DFT results

RbHgBiBr6 (space group P312), (11-20) surface, 11.0 Å film / HSE06 / E_vac − E_CBM 3.5 eV